Computed values

SrMgIr2Si (space group P4/nmm) was studied in r2SCAN, where its distance to the convex hull equals 0.0 meV atom⁻¹, its cohesion energy equals 5.20 eV/atom, its DOS at EF equals 0.22 per eV per atom, its unenhanced Sommerfeld coefficient γ equals 2.60 mJ/(mol K²), its calculated density equals 9.27 g/cm3 and its formation energy with SOC equals -0.681 eV/atom. NiInHfTe3 (space group No. 11) was studied in r2SCAN+rVV10, where its distance to the convex hull equals 143 meV atom⁻¹, its cohesion energy equals 4.17 eV/atom, its DOS at EF equals 0.43 per eV per atom, its unenhanced Sommerfeld coefficient γ equals 6.12 mJ/(mol K²), its calculated density equals 7.54 g/cm3 and its formation energy with SOC equals -0.537 eV/atom.